Calculated properties

At the HSE06 with spin–orbit coupling level, Zn0.5625Mg0.4375S0.6875Te0.3125/ZnSe on GaAs(110) shows an Ec(ZnSe) - Ec(Zn0.5625Mg0.4375S0.6875Te0.3125) of -0.185 eV, an Ev(Zn0.5625Mg0.4375S0.6875Te0.3125) - Ev(ZnSe) of 0.151 eV, a theoretical band gap of Zn0.5625Mg0.4375S0.6875Te0.3125 of 2.351 eV and a theoretical band gap of ZnSe of 2.318 eV.